DFT results

## Al5Si18C20PN4 in Pm, No. 6
r2SCAN results
unit cell volume (Z = 1): 497.8 Å³